Calculated properties

Q: What does DFT-r2SCAN give for La7Ru2Ga2 (#44)?
A: The ε_2^inter(3 eV) is 14 and the ε_2^inter(5 eV) is 6.0.